DFT results

monoclinic ordered Sb₂S₀.₅Se₂.₅ (#12), ε_biax = -3.6% in the (001) plane, all other strains zero | DFT-PBEsol | calculated band-gap energy 0.00 eV
tetragonal Ti₂IrSi₂ (#127) | HSE12+SOC | calculated band-gap energy 0.00 eV
wurtzite aluminum nitride (#186) | PBE0 | calculated band-gap energy 6.51 eV [experimental value: band gap 6.2 eV (2H, 300 K)]
Nb2Mo2O11 (Imm2) | DFT-HSE06 | calculated band-gap energy 3.18 eV